Simulation summary

tetragonal Ba3Y2O5F2 [No. 139]
functional: r2SCAN
hole effective mass in the ab plane: 0.92 m0

orthorhombic BaH2Cl4 [No. 70]
functional: r2SCAN+rVV10
hole mass along the a-axis: 2.3 m0
mh* along c: 4.0 m0
effective mass of holes in the b direction: 5.0 m0

orthorhombic RbAsH2 [No. 59]
functional: r2SCAN
effective mass of holes in the b direction: 0.35 m0
mh* along c: 1.6 m0
hole mass along the a-axis: 1.9 m0

rhombohedral Sn3(PO4)F3 [No. 146]
functional: r2SCAN
hole effective mass in the ab plane: 3.3 m0
mh* along c: 5.2 m0

triclinic RaSi7P10 [No. 1]
functional: r2SCAN
hole effective mass mh* at 4° to the [01−1] axis: 0.78 m0
effective hole mass along a direction tilted 7° from the normal to the b–c plane: 1.5 m0
hole effective mass mh* at 7° to the [011] axis: 5.7 m0

Mg2InPaO6 [R3]
functional: r2SCAN
hole effective mass in the ab plane: 1.7 m0
mh* along c: 2.5 m0

Er5C2Br9 [P21/c]
functional: r2SCAN+rVV10
valence-band hole effective mass at an angle of 8° to the reciprocal axis c*: 7.5 m0
effective mass of holes in the b direction: 24 m0
hole band mass in a direction inclined at 8° to [100]: 27 m0

tetragonal strontium hydride bromide (SrHBr) [No. 129]
functional: r2SCAN
hole effective mass in the ab plane: 1.9 m0
mh* along c: 0.47 m0

orthorhombic Ba2In5P5 [No. 62]
functional: r2SCAN+rVV10
hole mass along the a-axis: 0.43 m0
effective mass of holes in the b direction: 1.0 m0
mh* along c: 1.9 m0

rhombohedral RbSb(AsO4)2 [No. 148]
functional: r2SCAN
hole effective mass in the ab plane: 6.4 m0
mh* along c: 2.5 m0

triclinic RbPH2Cl8 [No. 2]
functional: r2SCAN+rVV10
effective hole mass along a direction tilted 5° from the normal to the b–c plane: 3.2 m0
hole effective mass at 2° from the c axis: 8.0 m0
mh* normal to the ac plane: 33 m0

monoclinic Na2Zn2(C2O4)3·2H2O [No. 14]
functional: r2SCAN+rVV10
effective hole mass along a direction tilted 10° from the normal to the b–c plane: 7.8 m0
hole effective mass at 10° from the c axis: 32 m0
effective mass of holes in the b direction: 36 m0

orthorhombic lithium borohydride (LiBH4) [No. 62]
functional: r2SCAN
effective mass of holes in the b direction: 1.5 m0
mh* along c: 3.0 m0
hole mass along the a-axis: 5.6 m0

rhombohedral Na2PbNiCl6 [No. 146]
functional: r2SCAN+U+rVV10
hole effective mass in the ab plane: 2.3 m0
mh* along c: 2.6 m0

triclinic Mg5I2O12 [No. 1]
functional: r2SCAN
hole effective mass at 14° from the c axis: 16 m0
mh* (12° from b): 26 m0

monoclinic Dy2NiMnO6 [No. 14]
functional: r2SCAN+U
valence-band hole effective mass at an angle of 5° to the reciprocal axis c*: 1.5 m0
effective mass of holes in the b direction: 2.7 m0
hole band mass in a direction inclined at 5° to [100]: 3.3 m0

orthorhombic rubidium tetrathiotungstate (Rb2WS4) [No. 62]
functional: r2SCAN+rVV10
effective mass of holes in the b direction: 0.87 m0
mh* along c: 2.5 m0
hole mass along the a-axis: 6.1 m0

triclinic C14H13F2N3O2S [No. 2]
functional: r2SCAN+rVV10
hole band mass in a direction inclined at 20° to [100]: 24 m0

tetragonal RbNa3Li12Si4O16 [No. 87]
functional: r2SCAN
hole effective mass in the ab plane: 3.8 m0
mh* along c: 4.2 m0

monoclinic CaMnInBr5 [No. 15]
functional: r2SCAN+U+rVV10
hole effective mass mh* at 13° to the [101] axis: 1.1 m0
effective mass of holes in the b direction: 1.6 m0
hole effective mass mh* at 8° to the [10−1] axis: 8.7 m0

triclinic C6H8Ag2N4O6S [No. 2]
functional: r2SCAN+rVV10
hole effective mass at 2° from the c axis: 3.6 m0
mh* (2° from b): 16 m0

Hf3ZrS8 [R-3m]
functional: r2SCAN+rVV10
hole effective mass in the ab plane: 1.9 m0
mh* along c: 0.42 m0

Tl2CuNiF6 [P4/mmm]
functional: r2SCAN+U
hole effective mass in the ab plane: 1.1 m0
mh* along c: 7.8 m0

orthorhombic BaAu2SiTe4 [No. 23]
functional: r2SCAN+rVV10
effective mass of holes in the b direction: 0.21 m0
mh* along c: 0.35 m0
hole mass along the a-axis: 2.0 m0